MgMnTeO₆ (P312) by r2SCAN+U -> E_f -1.9 eV atom⁻¹
KMn₂Zn₂As₃ (Pmmm) by r²SCAN -> average volume per atom 22 Å³ per atom
K2Be3As3 (P-62m) by r2SCAN+rVV10 -> E_f -0.3 eV atom⁻¹
HfZr2N3 (P2/m) by MACE-MPA-0 (machine-learned potential) -> E_f -1.8 eV atom⁻¹
ZrNbN₂ (Fd3̄m) by optB86b-vdW (remark: doubtful: it includes the strain energy of another functional's geometry) -> E_f -1.6 eV atom⁻¹
La₂Ga₂I (P6₃/mmc) by PBE -> E_f -0.9 eV atom⁻¹
ZrNb₃ (P4/nmm) by r²SCAN -> volumetric mass density 7.94 g/cc, E_hull (compound itself excluded from the hull) 32 meV per atom, cohesive energy 6.21 eV atom⁻¹, density of states at the Fermi level 1.50 per eV per atom
Si: the Si(001) surface with 2 P and 2 H added, structure 4b534b by PBEsol -> energy relative to the starting structure 0.46 eV
BaNdGaO₄ (P2₁2₁2₁) by HSE06 (remark: 4f levels left out) -> calculated bandgap 5.5 eV
K₃BiF₆ (R3), temperature: 300 by PET-OMAD, anharmonic (SCPH) (on a structure that the potential relaxed and DFT didn't) -> static frequency of the softest supercell mode at 300 K from SCPH with an MLIP 25 cm⁻¹, static frequency of the softest cell-doubling mode at 300 K (SCPH, machine-learned potential) 33 cm⁻¹, static SCPH frequency of the lowest zone-center optical mode (when polar) at 300 K using an MLIP 79 cm⁻¹, degree of anharmonicity σ at 300 K from SCPH with a machine-learning potential 0.37, vibrational contribution to the free energy at 300 K by SCPH with a machine-learned force field (MLFF) -26.9 meV per atom, onset temperature of phonon stability (SCPH, ML potential) 0.0 K
NiMo (Pm3̄m) by r²SCAN -> E_f 0.3 eV atom⁻¹
TiW₂ (I4/mmm) by PBEsol -> room-temperature resistivity 12 μΩ cm